Mg₂AsN₃ [Cmc2₁, orthorhombic] by derived from AMSET without the carriers' screening of phonons (r2SCAN's bands fitted to HSE06's, with spin-orbit coupling), and from the phonons' Boltzmann equation (r2SCAN+rVV10) -> p-type zT_max at 900 K with κ_lat extrapolated from 300 K 0.046